Simulation summary

| formula | space group | theory | result |
|---|---|---|---|
| PtSe₆Br₂ | P-1, #2 | r²SCAN+rVV10 | electron band mass 0.92 mₑ |
| scheelite-type AgReO₄ | - | r2SCAN | elastic stiffness C11 67.3 GPa; elastic stiffness C12 31.8 GPa; elastic stiffness C13 42.9 GPa; elastic stiffness C33 68.3 GPa; elastic stiffness C44 12.2 GPa; elastic stiffness C66 12.8 GPa |